First-principles data

With r²SCAN, we obtain for CrGa₂Sb₂ (Ibam, No. 72) a log-log slope of magnetic moment versus volume of 1.25 and an incompressibility K of 77.1 GPa.
Calculations on Cr₂PdPt₆ (C2/m, No. 12) with r²SCAN yield a log-log slope of magnetic moment versus volume of 0.85 and an incompressibility K of 224 GPa.
With r²SCAN, we obtain for Y₇Co₂S₂ (Imm2, No. 44) a log-log slope of magnetic moment versus volume of 1.58.
Calculations on EuAu₂Al₂ (P4/nmm, No. 129) with r²SCAN yield a log-log slope of magnetic moment versus volume of 0.01 and an incompressibility K of 88.7 GPa.
With r²SCAN, we obtain for Cr₄GaC₂As (P-6m2, No. 187) a log-log slope of magnetic moment versus volume of 1.33 and an incompressibility K of 146 GPa.
Calculations on AgCuPtO₄ (C2/m, No. 12) with r²SCAN yield a log-log slope of magnetic moment versus volume of 0.07 and an incompressibility K of 141 GPa.
With r²SCAN, we obtain for Ba₃MgRh₂O₉ (P6₃/mmc, No. 194) a log-log slope of magnetic moment versus volume of 0.18 and an incompressibility K of 116 GPa.
Calculations on Co2Ga (I4/mmm) with r²SCAN yield a log-log slope of magnetic moment versus volume of 0.83 and an incompressibility K of 157 GPa.
With r²SCAN, we obtain for La₄AgAl (P4/mmm, No. 123) a log-log slope of magnetic moment versus volume of 0.95 and an incompressibility K of 35.3 GPa.
With r²SCAN, we obtain for Mg₃NiPt₁₂ (P4/mmm, No. 123) a log-log slope of magnetic moment versus volume of 2.09 and an incompressibility K of 215 GPa.
With r²SCAN, we obtain for Mn₂RhZn (F-43m, No. 216) a log-log slope of magnetic moment versus volume of 0.59 and an incompressibility K of 132 GPa.
With r²SCAN, we obtain for FeNb₄C₂S₄ (P2/m, No. 10) a log-log slope of magnetic moment versus volume of 0.15 and an incompressibility K of 124 GPa.
With r²SCAN, we obtain for Fe4Pd4Pt (I4/mmm) a log-log slope of magnetic moment versus volume of 0.38 and an incompressibility K of 183 GPa.
With r²SCAN, we obtain for BaMn₂AsN₂ (P-1, No. 2) a log-log slope of magnetic moment versus volume of 0.67 and an incompressibility K of 28.8 GPa.
Calculations on V₂(PO₄)₃ (P2₁/c, No. 14) with r2SCAN+U yield a log-log slope of magnetic moment versus volume of 0.46 and an incompressibility K of 61.0 GPa.
Calculations on Mo₂MnGaN (P4/mmm, No. 123) with r²SCAN yield a log-log slope of magnetic moment versus volume of 2.04 and an incompressibility K of 206 GPa.